Formula & Symmetry & Theory & Result \\
\hline
copper tin fluoride CuSnF$_6$ & P$\bar{1}$, no. 2 & r2SCAN & m$_e$*[100] 5.6 m₀ \\
K5LiBi2 & P63/mmc & r²SCAN+rVV10 & conduction-band effective mass parallel to the ab plane 0.15 m₀; c-axis electron effective mass 0.14 m₀ \\
F$_4$La$_2$S & R$\bar{3}$m, no. 166 & r2SCAN & conduction-band effective mass parallel to the ab plane 3.7 m₀; c-axis electron effective mass 5.7 m₀ \\
LaAmCl4 & C2/c & r²SCAN+rVV10 & effective mass m$_n$* for electrons 4° away from the c axis 0.48 m₀; electron eff. mass (4° off the (100) normal) 4.1 m₀; b-axis electron effective mass 10 m₀ \\
actinium cobalt protactinium oxide AcCo$_2$PaO$_6$ & R$\bar{3}$, no. 148 & r²SCAN+U & conduction-band effective mass parallel to the ab plane 4.8 m₀; c-axis electron effective mass 5.4 m₀ \\
molybdenum nitride MoN$_2$ & P$\bar{6}$m2, no. 187 & r2SCAN & conduction-band effective mass parallel to the ab plane 0.48 m₀; c-axis electron effective mass 1.8 m₀ \\
NaTlIBr & R3m & r²SCAN+rVV10 & conduction-band effective mass parallel to the ab plane 0.74 m₀; c-axis electron effective mass 0.62 m₀ \\
K$_2$O$_7$S$_2$ & C2/c, no. 15 & r2SCAN & effective electron mass at 2° to the [101] direction 0.48 m₀; b-axis electron effective mass 0.65 m₀; effective electron mass at 27° to the [10$\bar{1}$] direction 0.68 m₀ \\
Hg3VO2F6 & C2/m & r²SCAN+U+rVV10 & electron effective mass along a direction 3° from [100] 0.38 m₀; b-axis electron effective mass 0.44 m₀; electron effective mass m$_e$* at 3° from the (001) normal 0.99 m₀ \\
Sr2OI2 & Ibam & r²SCAN+rVV10 & c-axis electron effective mass 0.41 m₀; b-axis electron effective mass 0.43 m₀; m$_e$*[100] 0.84 m₀ \\
O12Sr6Tc2Zn & C2/m & r2SCAN & b-axis electron effective mass 1.1 m₀; m$_e$*[100] 1.6 m₀ \\
indium gallium titanium fluoride InGaTiF$_6$ & C2, no. 5 & r²SCAN+U & conduction-band effective mass along the [101] axis 9.5 m₀; conduction-band effective mass along the [10$\bar{1}$] axis 15 m₀; b-axis electron effective mass 29 m₀ \\
AgNb2F11 & Ibam & r2SCAN & m$_e$*[100] 4.2 m₀; b-axis electron effective mass 8.6 m₀; c-axis electron effective mass 16 m₀ \\
CaYAgSe3 & P21/m & r²SCAN+rVV10 & electron effective mass along a direction 4° from [100] 0.30 m₀; b-axis electron effective mass 0.34 m₀; electron effective mass m$_e$* at 4° from the (001) normal 1.7 m₀ \\
dysprosium mercury oxide Dy$_2$HgO$_4$ & C2/m, no. 12 & r2SCAN & electron effective mass along a direction 16° from [100] 0.77 m₀; b-axis electron effective mass 1.2 m₀; electron effective mass m$_e$* at 16° from the (001) normal 3.3 m₀ \\
sodium lithium iodide Na$_2$LiI$_3$ & Immm, no. 71 & r²SCAN+rVV10 & b-axis electron effective mass 0.29 m₀; c-axis electron effective mass 0.29 m₀; m$_e$*[100] 0.30 m₀ \\
sodium promethium yttrium selenide Na$_3$Pm$_2$YSe$_6$ & C2/m, no. 12 & r²SCAN+rVV10 & m$_e$*[100] 0.45 m₀; b-axis electron effective mass 0.45 m₀; m$_e$* (⊥ ab) 0.64 m₀ \\
Ca$_2$La$_2$MgO$_{12}$Ti$_3$ & P2$_1$/c, no. 14 & r2SCAN & c-axis electron effective mass 0.59 m₀; b-axis electron effective mass 0.78 m₀ \\
C$_{32}$H$_{24}$N$_2$O$_2$ & P$\bar{1}$, no. 2 & r²SCAN+rVV10 & effective electron mass at 6° to the [011] direction 2.2 m₀; effective electron mass at 22° to the [01$\bar{1}$] direction 15 m₀; electron eff. mass (22° off the (100) normal) 26 m₀ \\
HgMgP$_4$Si$_2$ & I$\bar{4}$, no. 82 & r2SCAN & conduction-band effective mass parallel to the ab plane 0.29 m₀; c-axis electron effective mass 0.68 m₀ \\
AgClF & C2/c & r2SCAN & effective electron mass along a* 0.31 m₀; b-axis electron effective mass 0.43 m₀; c-axis electron effective mass 2.8 m₀ \\
ThH2Cl2 & R-3m & r²SCAN+rVV10 & conduction-band effective mass parallel to the ab plane 1.4 m₀ \\
sodium thallium silver iodide NaTl$_2$AgI$_4$ & P2/m, no. 10 & r²SCAN+rVV10 & effective electron mass at 5° to the [101] direction 0.25 m₀; effective electron mass at 9° to the [10$\bar{1}$] direction 0.51 m₀; b-axis electron effective mass 0.71 m₀ \\
LaVO$_2$(IO$_3$)$_4$·H$_2$O & P2$_1$, no. 4 & r2SCAN & b-axis electron effective mass 7.4 m₀; effective electron mass at 10° to the [101] direction 19 m₀ \\